First-principles data

- Ru2VN3 (P-6): DFT-PBEsol unit-cell volume (Z = 1) 59.33 Å³, volume per atom 9.889 Å³
- Bi2OTe2 (C2/m): SevenNet-0+D3(BJ) (machine-learned potential) cell volume V 542.5 Å³, number of atoms in the cell 20, volume per atom 27.13 Å³
- Y2ScGa9 (P4/mmm): DFT (r2SCAN) unit cell volume 221.2 Å³, number of atoms in the cell 12
- Ag3CuIn2Sn2 (Pm): PET-OMat-S (machine-learned potential) volume of the unit cell (8 atoms) 172.3 Å³, volume per atom 21.54 Å³
- SnSi5 (P2/m): DFT (r2SCAN) unit cell volume (12 atoms) 266.2 Å³
- NbWSe4 (P-3m1): GFN1-xTB (tight binding) conventional cell volume 219.7 Å³, number of atoms in the cell 12
- Mg3O2 (P4/nmm): DFT (r2SCAN) volume of the conventional unit cell 942.4 Å³, number of formula units Z 16, volume per atom 11.78 Å³
- Cs3FeO4 (I4/mmm): hybrid DFT (HSE06) cell volume (16 atoms) 373.8 Å³
- LiIrF6 (R-3): SevenNet-l3i5 (machine-learned potential) volume of the unit cell (hexagonal axes) 336.9 Å³, number of atoms in the cell 24
- monoclinic Ga2S3: SCAN volume of the unit cell (20 atoms) 436.6 Å³
- HfGe2 (Cmcm): DFT (LDA) unit-cell volume 203.8 Å³, number of atoms in the cell 12
- Hg3SSe2 (I-4m2): DFT (r2SCAN) cell volume 340.2 Å³, number of formula units Z 2
- La4WAs2Te (P2/m): hybrid DFT (HSE06) volume of the unit cell 243.4 Å³, number of atoms in the cell 8, volume per atom 30.42 Å³
- KAuO2 (I41/a): DFT (r2SCAN) conventional cell volume (Z = 8) 514.6 Å³
- Pr2Co2B2Cl (P-4m2): DFT (r2SCAN) conventional cell volume (7 atoms) 122.7 Å³, volume per atom 17.53 Å³
- Mg3In2AlP3Se3 (Pmn21): r2SCAN+rVV10 cell volume (Z = 2) 596.6 Å³, volume per atom 24.86 Å³
- Ba2ZnNSb (P21/m): WC cell volume 279.3 Å³, number of atoms in the cell 10
- NbSnPt2Se8 (P2/m): rVV10 volume of the unit cell 285.8 Å³, number of formula units Z 1
- Fe5Co4Si3 (Imm2): SevenNet-0 (machine-learned potential) conventional cell volume 265.2 Å³, number of atoms in the cell 24
- MoNiP (P-62m): MACE-MPA-0 (machine-learned potential) volume of the conventional unit cell 107.9 Å³, number of formula units Z 3
- Ba5Bi2OS (P4/mmm): SCAN cell volume V (9 atoms) 334.4 Å³
- Pb5GeSe6 (C2/m): DFT (r2SCAN) unit cell volume 679.1 Å³, number of atoms in the cell 24
- Zr2C (P-3m1): hybrid DFT (HSE06) unit cell volume (Z = 1) 51.91 Å³
- ReWSe3Te (P3m1): BEEF-vdW unit cell volume 137.7 Å³, number of atoms in the cell 6
- NbO2 (I41/amd): HISS volume of the conventional unit cell 138.7 Å³, number of formula units Z 4, volume per atom 11.56 Å³
- Cu7Sn (Fm-3m): DFT (r2SCAN) cell volume V 409.8 Å³, number of formula units Z 4, volume per atom 12.81 Å³
- Hf3Pt4Sb4 (I-42m): DFT (r2SCAN) volume of the conventional unit cell (22 atoms) 503.4 Å³
- Ca7Cu16PdO32 (P2): r2SCAN+U conventional cell volume 605.9 Å³, number of formula units Z 1
- CaSeO3 (R3c): DFT (r2SCAN) cell volume V (hexagonal axes) 438.6 Å³, number of atoms in the cell 30
- Mn5O8 (C2/m): r2SCAN+U unit-cell volume (26 atoms) 315.9 Å³, volume per atom 12.15 Å³
- CsLuS2 (R-3m): DFT-PBEsol unit-cell volume (hexagonal axes, 12 atoms) 320.6 Å³
- WSSe (P3m1): r2SCAN+D3(BJ) unit cell volume (12 atoms) 230.3 Å³, volume per atom 19.19 Å³